1. ScAuGe in F-43m: DFT-PBE unit cell volume (Z = 4) 248.2 Å³
2. Ba4Mg4Cu3Ag in I4mm: HSE12s volume of the conventional unit cell (24 atoms) 772.7 Å³
3. Sr2YSnN3 in C2/m: DFT (r2SCAN) unit cell volume (Z = 4) 532.8 Å³
4. LaGdO3 in Pna21: DFT (r2SCAN) cell volume V 316.2 Å³, number of formula units Z 4